Simulation summary

compound	symmetry	theory	calculated lowest direct bandgap [eV]
Li2Ga2Se3Te	C2	PBEsol	1.957